When IrAgCu2 in P4/mmm is calculated with MACE-MPA-0 (machine-learned potential) (remark: without LO-TO splitting), the ω<sub>max</sub>(Γ) is 220 1/cm.